At the HISS level, GdScO2 (R-3m) (at 12 GPa) shows a lowest zone-centre optic mode frequency (negative when imaginary) of 140.0 1/cm. According to SevenNet-0 (machine-learned potential), Si7C (Cm) has a lowest zone-centre optic mode frequency (negative when imaginary) of 116.4 1/cm. According to SevenNet-l3i5 (machine-learned potential), AlHg₃La (I4mm) ((001) biaxial strain, ε = -0.5%) has a lowest zone-centre optic mode frequency (negative when imaginary) of 20.01 1/cm. At the DFT (PBEsol) level, Al₂MoPt (P4/mmm) (remark: doubtful: differences from other cells or methods may come from unequal k-meshes, smearings or other settings) shows a lowest zone-centre optic mode frequency (negative when imaginary) of 110.7 1/cm. According to DFT-LDA, Sn₂S₃ (ditin trisulfide) (P3̄m1) (in the Sn₂Se₃ lattice) has a lowest zone-centre optic mode frequency (negative when imaginary) of 50.64 1/cm. According to r2SCAN meta-GGA, BiInO₂ (P6₃/mmc) ((112̄0) biaxial strain, ε = -1.2%) has a lowest zone-centre optic mode frequency (negative when imaginary) of 33.89 1/cm. At the DFT (PBEsol) level, Co3IrGeSi3 (R3) shows a lowest zone-centre optic mode frequency (negative when imaginary) of 136.4 1/cm. At the HSE12s level, ZrPt2Zn (P4/mmm) shows a lowest zone-centre optic mode frequency (negative when imaginary) of 67.18 1/cm. According to DFT (PBEsol), Pb₂S₅SnZn₂ (R3m) has a lowest zone-centre optic mode frequency (negative when imaginary) of -26.40 1/cm. According to HSE06 hybrid DFT, AuBa₂ (P3̄m1) (shear strain of +1.5% between the [112̄0] and [0001] directions) has a lowest zone-centre optic mode frequency (negative when imaginary) of 56.61 1/cm. At the DFT (PBEsol) level, KNaPRb (P6₃mc) shows a lowest zone-centre optic mode frequency (negative when imaginary) of 52.82 1/cm. At the BEEF-vdW level, Co₂CrTe₄ (P4̄2m) (remark: not the ground state; doubtful) shows a lowest zone-centre optic mode frequency (negative when imaginary) of 43.21 1/cm. At the r2SCAN meta-GGA level, NTi₂Zn MAX phase ([11̄00] axis strained uniaxially by +1.2%) shows a lowest zone-centre optic mode frequency (negative when imaginary) of 84.34 1/cm. According to DFT (PBEsol), IrO₂Pd (R3̄m) has a lowest zone-centre optic mode frequency (negative when imaginary) of 136.3 1/cm, an e-ph resistivity at 300 K (I ∥ ab) of 14.45 micro-ohm cm, a c-axis electron-phonon resistivity at 300 K of 330.9 micro-ohm cm, an electron-phonon mass enhancement parameter λ of 0.148 and an average distance an electron travels between collisions at 300 K of 12.82 nm. According to r2SCAN meta-GGA, Ba₂LaO₆Ru (R3̄) ([112̄0] axis strained uniaxially by +1%) (remark: not the ground state) has a lowest zone-centre optic mode frequency (negative when imaginary) of 36.62 1/cm. At the PET-OMat-S (machine-learned potential) level, SnSe2 (I-42d) (-3% uniaxial strain along [110]) shows a lowest zone-centre optic mode frequency (negative when imaginary) of 36.75 1/cm.